SiO2–BaO glass (67 mol% SiO2, 33 mol% BaO) by r2SCAN meta-GGA (remark: a learned potential made the glass) → zero-frequency dielectric constant 8.477
SiO2–GeO2–B2O3 glass (61.8 mol% SiO2, 33.5 mol% GeO2, 4.7 mol% B2O3) by r2SCAN meta-GGA (remark: a learned potential made the glass) → zero-frequency dielectric constant 4.385
HfO2–Al2O3–Y2O3 glass (74.2 mol% HfO2, 18.2 mol% Al2O3, 7.5 mol% Y2O3) by r2SCAN meta-GGA (remark: a learned potential made the glass) → zero-frequency dielectric constant 16.795
ZrO2–La2O3 glass (97.4 mol% ZrO2, 2.6 mol% La2O3) by r2SCAN meta-GGA (remark: a learned potential made the glass) → zero-frequency dielectric constant 24.826